r2SCAN+D3 gives B₃Cr₅ (I4/mcm, no. 140) a unit cell volume (32 atoms) of 285.4 Å³.

r2SCAN predicts that AuGa₄Ge₃Sr₂ (P4̄m2, no. 115) has a volume of the conventional unit cell (10 atoms) of 216.5 Å³.

PET-OMat-S (machine-learned potential) gives Cd₂GeZn (F4̄3m, no. 216) a conventional cell volume (16 atoms) of 329.4 Å³.

PBE0 gives F₄LuRb (Cmcm, no. 63) a volume of the conventional unit cell (24 atoms) of 494.2 Å³.

PBEsol predicts that AlBNP (P3m1, no. 156) has a unit cell volume of 45.74 Å³ and a number of formula units Z of 1.

PET-OMat-S (machine-learned potential) gives CsTlInNbTe4 (I222) a unit cell volume (16 atoms) of 661.1 Å³.

PBEsol predicts that AlN₃Sc₂ (I4/mmm, no. 139) has a unit cell volume (12 atoms) of 124.1 Å³ and a volume per atom of 10.34 Å³.

r2SCAN+U gives K₂O₁₁Rb₂V₄ (C2, no. 5) a conventional cell volume (Z = 2) of 626.2 Å³.

HSE06 predicts that Ba₃Bi₂O₉Te (P3̄m1, no. 164) has a conventional cell volume (15 atoms) of 248.8 Å³.

PBEsol predicts that Ag₂GeS₃ (Cm, no. 8) has a cell volume V of 258.7 Å³ and a number of formula units Z of 2.

PBE0 predicts that O₅Sb₂ (C2/c, no. 15) has a unit cell volume (28 atoms) of 321.2 Å³ and a volume per atom of 11.47 Å³.

EAM (force field) gives AlAuTi (I4mm, no. 107) (remark: doubtful: it relaxed to a cell whose proportions differ from the given one's by over 8%) a unit cell volume of 106.0 Å³ and a number of atoms in the cell of 6.

r2SCAN gives Ga₂SZr₄ (C2/m, no. 12) a volume of the unit cell (14 atoms) of 273.0 Å³ and a volume per atom of 19.50 Å³.

PET-MAD-S 1.6 (machine-learned potential) gives CuGa₂Hf (Cmcm, no. 63) a cell volume of 251.0 Å³, a number of atoms in the cell of 16 and a volume per atom of 15.69 Å³.

r2SCAN gives cubic La₂O₃ (Ia3̄, no. 206) a unit cell volume of 1468 Å³ and a number of atoms in the cell of 80.

rVV10 gives S₂Zr (R3̄m, no. 166) a unit-cell volume (hexagonal axes, 9 atoms) of 212.2 Å³.

PET-OMat-S (machine-learned potential) predicts that Co4GeSi (P-6m2) has a volume of the conventional unit cell of 66.86 Å³ and a number of formula units Z of 1.

PBE predicts that Ge₂Ru₂Sr (I4/mmm, no. 139) has a volume of the conventional unit cell (10 atoms) of 196.2 Å³ and a volume per atom of 19.62 Å³.

HSE06 predicts that Ba₅Nb₂O₁₁ (C2/c, no. 15) has a conventional cell volume of 1167 Å³, a number of formula units Z of 4 and a volume per atom of 16.21 Å³.

r2SCAN+rVV10 gives As₃GeLi₅ (C2/c, no. 15) a cell volume (36 atoms) of 651.2 Å³.

PBEsol predicts that InNi₄Zr (F4̄3m, no. 216) has a unit-cell volume (24 atoms) of 318.5 Å³.

r2SCAN gives CMo₃Ni₃ (Fd3̄m, no. 227) a cell volume (Z = 16) of 1327 Å³.

PBE+D3(BJ) gives SnPtS4 (P-3m1) a unit cell volume of 120.8 Å³ and a number of atoms in the cell of 6.

PET-MAD-S 1.6 (machine-learned potential) predicts that AlO₃Y (R3̄c, no. 167) has a unit cell volume (hexagonal axes, Z = 6) of 303.6 Å³.

AM05 predicts that LiNaSe₂Zn (P3m1, no. 156) has a unit cell volume (Z = 1) of 105.1 Å³ and a volume per atom of 21.03 Å³.

LDA predicts that Mo₅Nb₃ (Im3̄m, no. 229) has a volume of the unit cell of 250.5 Å³ and a number of atoms in the cell of 16.

MS-PBEl predicts that CaGePRu₂ (I4mm, no. 107) has a unit cell volume (Z = 2) of 170.2 Å³ and a volume per atom of 17.02 Å³.

PBEsol predicts that AuInSn₂ (P4/mmm, no. 123) has a cell volume V (4 atoms) of 92.90 Å³ and a volume per atom of 23.23 Å³.

r2SCAN+rVV10 gives Dy2CdS4 (Fd-3m) a unit-cell volume (56 atoms) of 1401 Å³.

r2SCAN predicts that MnTiW (I4mm, no. 107) has a unit cell volume of 84.30 Å³, a number of formula units Z of 2 and a volume per atom of 14.05 Å³.

r2SCAN+D3(BJ) predicts that S₄TaW (P1, no. 1) has a unit-cell volume (6 atoms) of 111.3 Å³.

PBE predicts that Ag₂NbO₆Ta (R3̄, no. 148) has a unit cell volume (hexagonal axes, 30 atoms) of 372.6 Å³ and a volume per atom of 12.42 Å³.